DFT results

We ran HSE06 on LuIrFeB<sub>2</sub> in I-4m2 and found that its conventional cell volume is 129.0 Å³ and its number of formula units Z is 2.
We ran LDA on Ge4N4SO in Cm and found that its conventional cell volume (Z = 2) is 286.3 Å³.
When Ga<sub>6</sub>AlInAs<sub>7</sub>Sb in Cm is calculated with PBEsol, the conventional cell volume is 775.4 Å³ and the number of formula units Z is 2.
When BaIn<sub>2</sub>Te<sub>4</sub> in C222 is calculated with r²SCAN+rVV10, the conventional cell volume (14 atoms) is 552.9 Å³.
We ran SevenNet-l3i5 (machine-learned potential) on Sr<sub>3</sub>Zr<sub>2</sub>Nb<sub>2</sub>O<sub>12</sub> in R-3m and found that its conventional cell volume (hexagonal axes) is 830.6 Å³ and its number of formula units Z is 3.
When InGa in P4/mmm is calculated with PBEsol, the conventional cell volume is 43.48 Å³, the number of atoms in the cell is 2 and the volume per atom is 21.74 Å³.
We ran r2SCAN on V7Ag in I4/mmm and found that its conventional cell volume (16 atoms) is 219.7 Å³.
When Nb2Mo8CuPtAl4 in Cm is calculated with PBEsol, the conventional cell volume (Z = 2) is 483.8 Å³.
When NaSnN in P6<sub>3</sub>mc is calculated with PBEsol+D3, the conventional cell volume is 100.7 Å³ and the number of formula units Z is 2.
We ran OFR2 on bcc Ta and found that its conventional cell volume (2 atoms) is 35.64 Å³.
We ran optB88-vdW on 3R-MoTe<sub>2</sub> in R3m and found that its conventional cell volume (hexagonal axes) is 245.6 Å³ and its number of atoms in the cell is 9.
We ran r2SCAN on BaRuIrO6 in P312 and found that its conventional cell volume (Z = 1) is 135.2 Å³ and its volume per atom is 15.02 Å³.
When CaGdMg<sub>2</sub>Au<sub>4</sub> in P4/mmm is calculated with r2SCAN, the conventional cell volume (8 atoms) is 167.2 Å³ and the volume per atom is 20.90 Å³.
We ran r2SCAN on Cs4PrDy2BiSeS7 in R3m and found that its conventional cell volume (hexagonal axes) is 1468 Å³ and its number of formula units Z is 3.
When Sr2AlSbO6 in R-3 is calculated with r2SCAN, the conventional cell volume (hexagonal axes) is 351.9 Å³, the number of atoms in the cell is 30 and the volume per atom is 11.73 Å³.
When Ga3P2As in Cc is calculated with HSE06, the conventional cell volume (Z = 4) is 508.7 Å³ and the volume per atom is 21.20 Å³.
When NiSnSb<sub>2</sub>S<sub>6</sub> in P-3m1 is calculated with r²SCAN+rVV10, the conventional cell volume (10 atoms) is 217.1 Å³.
We ran r2SCAN on RbBaLaTi3O9 in Cm and found that its conventional cell volume (30 atoms) is 377.7 Å³.
When Cu<sub>2</sub>Nb<sub>2</sub>Se<sub>3</sub>S in P2<sub>1</sub>/m is calculated with r²SCAN+rVV10, the conventional cell volume is 313.3 Å³ and the number of formula units Z is 2.
We ran PET-OMat-S (machine-learned potential) on La<sub>2</sub>Rh<sub>2</sub>Ga in Cmce and found that its conventional cell volume (20 atoms) is 448.6 Å³.
We ran r²SCAN+U on Gd<sub>2</sub>CuO<sub>4</sub> in I4/mmm and found that its conventional cell volume is 179.1 Å³ and its number of formula units Z is 2.
When KNiO<sub>2</sub> in P-1 is calculated with r²SCAN+U, the conventional cell volume (Z = 6) is 355.9 Å³ and the volume per atom is 14.83 Å³.
When Y<sub>2</sub>MnRu<sub>3</sub>Si<sub>4</sub> in C222 is calculated with HISS (remark: doubtful), the conventional cell volume (Z = 2) is 329.7 Å³.
We ran r2SCAN on CdInSbS in R3m and found that its conventional cell volume (hexagonal axes) is 365.9 Å³ and its number of atoms in the cell is 12.
We ran r²SCAN+rVV10 on BiSc<sub>2</sub>Se<sub>5</sub> in C2/m and found that its conventional cell volume (Z = 4) is 817.0 Å³ and its volume per atom is 25.53 Å³.
When Re5Ga in Cmmm is calculated with AM05, the conventional cell volume (12 atoms) is 173.2 Å³.
We ran TM on VFeCoGe in P4mm and found that its conventional cell volume (Z = 1) is 46.95 Å³.
When β-MoO<sub>3</sub> is calculated with PBEsol, the conventional cell volume (16 atoms) is 213.1 Å³ and the volume per atom is 13.32 Å³.
When PbSnZn<sub>2</sub>Se<sub>4</sub> in R3m is calculated with LDA, the conventional cell volume (hexagonal axes, 24 atoms) is 539.1 Å³.
When TiWV2Ge2 in P4mm is calculated with SCAN, the conventional cell volume (6 atoms) is 86.40 Å³ and the volume per atom is 14.40 Å³.
We ran r2SCAN on Ruddlesden-Popper Ba2ZrO4 in I4/mmm and found that its conventional cell volume (Z = 2) is 237.3 Å³ and its volume per atom is 16.95 Å³.
When Tc<sub>2</sub>Os in P6<sub>3</sub>/mmc is calculated with r2SCAN, the conventional cell volume (6 atoms) is 84.72 Å³.